Computed values

formula; space group; system; functional; remark; bulk modulus K [GPa]
VMo3P2; No. 71; -; DFT-r2SCAN; -; 247
AgBi6S9; C2/m; -; r²SCAN+rVV10; -; 50
YNiZnGa2; No. 119; -; DFT-r2SCAN; -; 103
Cu3AsTe4; No. 121; -; PET-OMat-S (machine-learned potential); -; 53
Ba3MgAg2; No. 123; -; DFT-PBEsol; -; 23
La2SnSi2; No. 127; -; r²SCAN+rVV10; -; 68
CuAg4Au5; P4/mmm; -; DFT-r2SCAN; -; 132
C11H14ClNO2; No. 4; -; r²SCAN+rVV10; -; 12
CaYAl6; No. 25; -; DFT-r2SCAN; -; 65
HfSnO4; No. 65; -; DFT-r2SCAN; -; 220
Mn2GeS4; No. 121; -; DFT-r2SCAN; doubtful: it relaxed to a cell whose proportions differ from the given one's by over 8%; 36
CrCl2F; No. 71; -; r²SCAN+rVV10; -; 36
V6FeSn; No. 200; -; DFT-r2SCAN; -; 164
TiNbSb; No. 139; -; DFT-r2SCAN; -; 111
NiNb2Te2O10; No. 2; -; r²SCAN+U; -; 69
TiRh4ZnCdAl; No. 123; (1,1) superlattice; PET-MAD-S 1.6 (machine-learned potential); -; 175
Cd31MoO16Te16; No. 5; -; DFT-r2SCAN; -; 63
YZnSi; No. 194; -; DFT-r2SCAN; -; 92
ErNiGe3; Cmmm; -; DFT-r2SCAN; -; 109
Hf2CoCu; P4/mmm; -; DFT-r2SCAN; -; 142
C18H20Cl6N2O2Pt; P-1; -; r²SCAN+rVV10; -; 14
GeSi3C4; No. 31; -; DFT-r2SCAN; -; 218
Ba16LaCu7TaTe7O48; No. 123; -; r²SCAN+U; -; 121
Sr2CaSn6; No. 12; -; DFT-r2SCAN; -; 38